| formula | symmetry | method | unit cell volume [Å³] | number of atoms in the cell |
|---|---|---|---|---|
| BiTlCl<sub>6</sub> | #5 | vdW-DF3-opt2 | 468.3 | 16 |